tetragonal Ga₂AgLiS₄ in I4̄2m by DFT (LDA) -> volume of the conventional unit cell (16 atoms) 310.7 Å³
orthorhombic In₃B₂P₂As₃ in Imm2 by MACE-MPA-0 (machine-learned potential) -> cell volume V 428.1 Å³, number of formula units Z 2
orthorhombic magnesium silicon arsenide (MgSiAs₂) in Pna2₁ by DFT-PBE -> conventional cell volume (16 atoms) 385.9 Å³
diamond-structure elemental lead in Fd3̄m by SG4 -> conventional cell volume (8 atoms) 329.3 Å³